DFT results

Q: What does PBEsol give for tetragonal trinickel boride (space group I-42m, no. 121)?
A: The unit cell volume (32 atoms) is 288.2 Å³.